Calculated properties

crystal & space group & functional & result \\
\hline
MoZr2TiN2 & Amm2 & PET-OMat-S (machine-learned potential) & volume of the conventional unit cell 170.4 Å³; number of formula units Z 2; volume per atom 14.20 Å³ \\
F10 In1 Ni2 Rb1 & Pmma, #51 & PBE+U & unit cell volume (Z = 2) 375.8 Å³; volume per atom 13.42 Å³ \\
AlGa3Se3S2 & Cm & r2SCAN & volume of the conventional unit cell 371.0 Å³; number of formula units Z 2 \\
lanthanum trihydride (LaH3) & Fm-3m, #225 & PBE+D3 & unit-cell volume 167.7 Å³; number of formula units Z 4 \\
Ga2 Pd1 Sr1 Zn1 & I-4m2, #119 & r²SCAN+SOC & unit cell volume (Z = 2) 202.1 Å³ \\
LaSeCl & Pnma & PBEsol & volume of the unit cell 291.3 Å³; number of atoms in the cell 12; volume per atom 24.27 Å³ \\
In7 Pd10 & Cm, #8 & r2SCAN & volume of the conventional unit cell (34 atoms) 593.3 Å³ \\
B1 Cu2 Ga1 Se3 Te1 & P1, #1 & HSE06 & volume of the conventional unit cell (8 atoms) 166.0 Å³; volume per atom 20.75 Å³ \\
HfTiVTa2C5 & Pm & r2SCAN & unit cell volume (20 atoms) 215.7 Å³; volume per atom 10.79 Å³ \\
MgZnO2 & P3m1 & r2SCAN & unit-cell volume 47.30 Å³; number of formula units Z 1 \\
Fe2 Pd1 & Fd-3m, #227 & r2SCAN & cell volume 312.7 Å³; number of formula units Z 8 \\
O4 Ta1 Tl3 & Imm2, #44 & r2SCAN & unit cell volume 344.3 Å³; number of formula units Z 2; volume per atom 21.52 Å³ \\